DFT results

Formula & Space group & Theory & Result \\
\hline
hexagonal Al3 Ge2 Ir1 Mg3 & P$\bar{6}$2m, #189 & DFT-r2SCAN & states at the Fermi level per eV per atom of its element (Ir 5d) 0.25; states at the Fermi level per eV per atom of its element (Al 3p) 0.40; states at the Fermi level per eV per atom of its element (Ge 4s) 0.028; states at the Fermi level per eV per atom of its element (Ge 4p) 0.77 \\
orthorhombic N2 Ru1 Zr4 & Cmcm, #63 & DFT-r2SCAN & states at the Fermi level per eV per atom of its element (Zr 4d) 0.57; states at the Fermi level per eV per atom of its element (Ru 4d) 0.47; states at the Fermi level per eV per atom of its element (N 2p) 0.092 \\
TiNb3N4 & Pm-3m & DFT-r2SCAN & states at the Fermi level per eV per atom of its element (Ti 3d) 0.83; states at the Fermi level per eV per atom of its element (Nb 4d) 0.72; states at the Fermi level per eV per atom of its element (N 2p) 0.14 \\
La3RhPd2In2Sn & Amm2 & DFT-r2SCAN & states at the Fermi level per eV per atom of its element (Sn 5s) 0.025; states at the Fermi level per eV per atom of its element (Sn 5p) 0.61 \\
orthorhombic dinickel boride & Pnma, #62 & DFT-r2SCAN & states at the Fermi level per eV per atom of its element (Ni 3d) 0.63; states at the Fermi level per eV per atom of its element (B 2p) 0.26 \\
tetragonal Ag2 Ge1 Pd1 Se4 & I$\bar{4}$, #82 & r2SCAN+rVV10 & states at the Fermi level per eV per atom of its element (Ag 4d) 0.24; states at the Fermi level per eV per atom of its element (Pd 4d) 1.64; states at the Fermi level per eV per atom of its element (Ge 4s) 0.034; states at the Fermi level per eV per atom of its element (Ge 4p) 0.097; states at the Fermi level per eV per atom of its element (Se 4p) 0.84 \\
tetragonal Ag1 Al1 Au6 & P4/mmm, #123 & DFT-r2SCAN & states at the Fermi level per eV per atom of its element (Ag 4d) 0.038; states at the Fermi level per eV per atom of its element (Au 5d) 0.10; states at the Fermi level per eV per atom of its element (Al 3p) 0.48 \\
monoclinic F12 K2 Rh1 Zn3 & C2/m, #12 & DFT-r2SCAN & states at the Fermi level per eV per atom of its element (Zn 3d) 0.12; states at the Fermi level per eV per atom of its element (Rh 4d) 2.09; states at the Fermi level per eV per atom of its element (F 2p) 0.12 \\
tetragonal B2 Mn2 Ni1 Rh5 & P4/mbm, #127 & DFT-r2SCAN & states at the Fermi level per eV per atom of its element (Mn 3d) 0.15; states at the Fermi level per eV per atom of its element (Ni 3d) 1.05; states at the Fermi level per eV per atom of its element (Rh 4d) 0.50; states at the Fermi level per eV per atom of its element (B 2p) 0.12 \\
orthorhombic Ga3 Ge1 V12 & Pmmm, #47 & DFT-r2SCAN & states at the Fermi level per eV per atom of its element (V 3d) 1.27; states at the Fermi level per eV per atom of its element (Ga 4s) 0.019; states at the Fermi level per eV per atom of its element (Ga 4p) 0.25; states at the Fermi level per eV per atom of its element (Ge 4s) 0.016; states at the Fermi level per eV per atom of its element (Ge 4p) 0.18 \\
La4Rh & Pm & DFT-r2SCAN & states at the Fermi level per eV per atom of its element (La 5d) 1.03; states at the Fermi level per eV per atom of its element (La 4f) 0.10; states at the Fermi level per eV per atom of its element (Rh 4d) 0.25 \\
orthorhombic Fe1 La2 Mg4 Pt1 & Amm2, #38 & DFT-r2SCAN & states at the Fermi level per eV per atom of its element (La 5d) 0.83; states at the Fermi level per eV per atom of its element (La 4f) 0.099; states at the Fermi level per eV per atom of its element (Fe 3d) 0.61; states at the Fermi level per eV per atom of its element (Pt 5d) 0.12 \\
tetragonal Co2 Sc1 Zn4 & I4/mmm, #139 & DFT-r2SCAN & states at the Fermi level per eV per atom of its element (Sc 3d) 0.60; states at the Fermi level per eV per atom of its element (Co 3d) 0.69; states at the Fermi level per eV per atom of its element (Zn 3d) 0.012 \\
LaRh3B2 & P6/mmm & DFT-r2SCAN & states at the Fermi level per eV per atom of its element (La 5d) 0.34; states at the Fermi level per eV per atom of its element (La 4f) 0.093; states at the Fermi level per eV per atom of its element (Rh 4d) 0.48; states at the Fermi level per eV per atom of its element (B 2p) 0.37 \\
orthorhombic Ca1 Pd4 & Imma, #74 & DFT-r2SCAN & states at the Fermi level per eV per atom of its element (Ca 3d) 0.13; states at the Fermi level per eV per atom of its element (Pd 4d) 0.79 \\
orthorhombic Mg1 Ni1 Rh1 & Imma, #74 & DFT-r2SCAN & states at the Fermi level per eV per atom of its element (Ni 3d) 0.86; states at the Fermi level per eV per atom of its element (Rh 4d) 0.81 \\